Simulation summary

| formula | symmetry | functional | result |
|---|---|---|---|
| lithium beryllium arsenide (LiBeAs) | #129 | r²SCAN | unit cell volume (Z = 2) 86.76 Å³ |
| ThZnAsN | #166 | HSE06+D3 | unit cell volume (hexagonal axes) 448.3 Å³; number of formula units Z 6; volume per atom 18.68 Å³ |
| brucite Mg(OH)2 | #164 | HSE06+D3 | unit cell volume 38.60 Å³; number of atoms in the cell 5 |
| copper magnesium fluoride (CuMgF4) | #65 | r²SCAN | unit cell volume 136.1 Å³; number of formula units Z 2; volume per atom 11.34 Å³ |